Simulation summary

At the r²SCAN level, La₂Pd₁₇ (space group R3̄m, No. 166) shows a computed VBM–CBM gap of 0.00 eV.

At the r²SCAN level, Zr₁₀N₁₁ (space group P3̄m1, No. 164) shows a formation enthalpy of -1.81 eV atom⁻¹.

At the HSE06 level, S on O's site next to interstitial H in monoclinic HfO2 (space group P21/c) (remark: S_O–H_i(+7) is lower with its parts further apart; S_O–H_i(+7) may not be converged; a level of S_O–H_i may be missing) shows a net magnetic moment of the defect with charge +7 of 0 μ_B.

According to PBEsol, TiZn₂Si (space group P4/mmm, No. 123) (under biaxial strain of +1% in the (001) plane) has a lowest zone-center optical phonon frequency (negative if imaginary) of 152.4 cm-1.

At the r²SCAN level, VPd₆Bi (space group P4/mmm, No. 123) shows an occupation n_6p per Bi atom of 3.0 and a band center ε_6p − EF of occupied Bi states of -4.59 eV.

According to r²SCAN, Sc₄TeS₂ (space group Cmcm, No. 63) (under biaxial strain of +0.5% in the (010) plane) has an average volume per atom of 20.6 Å³/atom.

According to PBEsol+D3(BJ), AgBiF₄ (space group P4/mmm, No. 123) (remark: doubtful) has a direction-averaged hole mass mh (harmonic mean) of 4.211 m0.

According to rev-vdW-DF2, ZrW₂MoSe₃S₅ (space group Pm, No. 6) (ε_[100] = -0.5%, uniaxial) has an average volume per atom of 19.8 Å³/atom.

According to HSE06, the hydrogen-vacancy pair (Hᵢ–Vac(Zn)) in InGaZnO₄ (space group P2/m, No. 10) (ordered alloy phase) has a net magnetic moment of the defect with charge -1 of 0 μ_B.

At the r²SCAN level, Au₃InSb₂ (space group I4/mmm, No. 139) shows a volume-normalised absorption cross-section of a small spherical particle in water over 400–700 nm of 7.7 μm²/μm³ and a volume-normalised absorption cross-section of a small spherical particle in water over 700–1350 nm of 2.1 μm²/μm³.

According to r²SCAN+rVV10, monoclinic Na₃YCl₆ (space group P2₁/c, No. 14) has a vib. free energy (50 K) of 26 meV atom⁻¹, a vib. free energy (100 K) of 21 meV atom⁻¹, a vib. free energy (200 K) of -2 meV atom⁻¹, a vib. free energy (298 K) of -36 meV atom⁻¹, a vib. free energy (600 K) of -184 meV atom⁻¹ and a vib. free energy (1000 K) of -440 meV atom⁻¹.

According to r²SCAN+rVV10, PdTe2Se2 (space group C2/m) has a 46 component of the elastic stiffness tensor in Voigt notation of 3.4 GPa.

At the r²SCAN level, a manganese substitutional on molybdenum (Mn(Mo)) in Mo₂GaC MAX phase (space group P6₃/mmc, No. 194) (1 in every 16 substituted) shows a unit-cell edge length a of 3.052 Å, a c lattice constant of 13.07 Å, a mean distance between the dopant and its 3 nearest neighbours of 2.063 Å and a relative change in volume per atom of -0.414 %.

According to r²SCAN+rVV10, the (111) surface of Au4HgIn3 (space group Pmm2) has a surface energy of 0.78 J/m^2.

At the r²SCAN + SOC level, Ag₂In₂Te₃Se (space group C2, No. 5) (remark: The undoped crystal's own electrons and holes change the coefficient by 10 μV/K or more up to 10¹⁸ per cm³ at 600 K and up to 10¹⁹ at 900 K, and the second set's often at heavier doping and lower temperature too. Those values, of which some even have their sign reversed, hang on the gap, and on giving electrons and holes the same relaxation time. r2SCAN usually makes a gap too narrow. HSE06 gives these bands a gap of 0.79 eV) shows an intrinsic conductivity per relaxation time σ/τ at 300 K along the least conductive axis of 0.00044 ×10¹⁸ per Ω m s, an intrinsic conductivity per relaxation time σ/τ at 600 K along the least conductive axis of 0.057 ×10¹⁸ per Ω m s and an intrinsic conductivity per relaxation time σ/τ at 900 K along the least conductive axis of 0.36 ×10¹⁸ per Ω m s.

According to r²SCAN, L10-ordered MnGa has an average second-order on-site IFC of Mn atoms of 111 N/m and an average second-order on-site IFC of Ga atoms of 110 N/m.

According to r²SCAN+U, FeV2O6 (space group C2/m) has a vib. free energy (50 K) of 74 meV atom⁻¹, a vib. free energy (100 K) of 73 meV atom⁻¹, a vib. free energy (200 K) of 64 meV atom⁻¹, a vib. free energy (298 K) of 49 meV atom⁻¹, a vib. free energy (600 K) of -33 meV atom⁻¹ and a vib. free energy (1000 K) of -195 meV atom⁻¹.

At the r²SCAN+rVV10 with HSE06 band edges level, a neodymium substitutional on yttrium (Nd(Y)) in BaYCuTe₂Se (space group Cmcm, No. 63) (growth conditions giving the lowest defect formation energy) shows a ΔHf (EF = E_VBM + Eg/2) of 0.10 eV.

According to r²SCAN, Ta2Al5Ge5 (space group Cmcm) has a computed Eg^SOC of 0.00 eV.

At the PBEsol level, Pb₅HgSe₃Te₃ (space group P3m1, No. 156) shows a lowest zone-center optical phonon frequency (negative if imaginary) of 23.57 cm-1.

At the r²SCAN level, V₃Au (space group Cmmm, No. 65) shows a colour parameter L* of 80, a CIE 1976 a* coordinate of 2, a CIELAB b* (+ yellow, − blue) of 2 and a CIELAB chroma C* of 2.

At the r²SCAN+rVV10 level, Pnnm CrB4(100) on Imma Zn2SnO4(001) [spinel (100)] shows a closest atomic contact across the interface of 1.79 Å and an interface dipole of -0.297 eV.

At the r²SCAN+rVV10 level, Y₄SiSb₂ (space group I4̄2d, No. 122) shows an electric field gradient (EFG) Vzz at silicon nuclei of 2.83 ×10²¹ V/m² and a Si-site field-gradient asymmetry parameter of 0.00.

At the HSE06 level, CsRbSnI₄ (space group I4mm, No. 107) shows a computed VBM–CBM gap of 1.17 eV.